YCoP (P63/mmc)
functional: DFT-r2SCAN
energy width ΔE of the hyperbolic window: 0.00 eV
mean imaginary dielectric constant ε₂ due to interband transitions at wavelengths of 800 to 2500 nm: 31

LaOS₂Te (P4/nmm)
functional: DFT-r2SCAN
energy width ΔE of the hyperbolic window: 2.43 eV
mean imaginary dielectric constant ε₂ due to interband transitions at wavelengths of 800 to 2500 nm: 3.3

Bi₂SbTe (R3̄m)
functional: r2SCAN+rVV10
energy width ΔE of the hyperbolic window: 0.00 eV
mean imaginary dielectric constant ε₂ due to interband transitions at wavelengths of 800 to 2500 nm: 41

AsB₅Ni₁₂ (Immm)
functional: DFT-r2SCAN
energy width ΔE of the hyperbolic window: 0.00 eV
mean imaginary dielectric constant ε₂ due to interband transitions at wavelengths of 800 to 2500 nm: 53

Ir2PdSn4 (R-3m)
functional: DFT-r2SCAN
energy width ΔE of the hyperbolic window: 0.00 eV
mean imaginary dielectric constant ε₂ due to interband transitions at wavelengths of 800 to 2500 nm: 29

BaGa₁₂Pt₆ (R3̄m)
functional: DFT-r2SCAN
energy width ΔE of the hyperbolic window: 0.00 eV
mean imaginary dielectric constant ε₂ due to interband transitions at wavelengths of 800 to 2500 nm: 42

Hf5Ga (Cmmm)
functional: DFT-r2SCAN
energy width ΔE of the hyperbolic window: 0.00 eV
mean imaginary dielectric constant ε₂ due to interband transitions at wavelengths of 800 to 2500 nm: 47

AgIn₆Sr₂ (P3̄m1)
functional: DFT-r2SCAN
energy width ΔE of the hyperbolic window: 0.00 eV
mean imaginary dielectric constant ε₂ due to interband transitions at wavelengths of 800 to 2500 nm: 50

La₈MgY₂ (C2/m)
functional: DFT-r2SCAN
energy width ΔE of the hyperbolic window: 0.00 eV
mean imaginary dielectric constant ε₂ due to interband transitions at wavelengths of 800 to 2500 nm: 53

Ag₅Ga₂Zn₄ (C2/m)
functional: DFT-r2SCAN
energy width ΔE of the hyperbolic window: 0.00 eV
mean imaginary dielectric constant ε₂ due to interband transitions at wavelengths of 800 to 2500 nm: 56

In₃Mg₃Pd₂Pt (P6̄2m)
functional: DFT-r2SCAN
energy width ΔE of the hyperbolic window: 0.00 eV
mean imaginary dielectric constant ε₂ due to interband transitions at wavelengths of 800 to 2500 nm: 48

Cu₃NiSi₂Sr₂ (P3m1)
functional: DFT-r2SCAN
energy width ΔE of the hyperbolic window: 0.42 eV
mean imaginary dielectric constant ε₂ due to interband transitions at wavelengths of 800 to 2500 nm: 20